Formula	Theory	Remark	Separation work [J/m2]
C(0001) (P6<sub>3</sub>/mmc) on a NiBr<sub>2</sub>(0001) (R-3m) substrate	r2SCAN+rVV10	this method failed a lab check: work of separation	0.31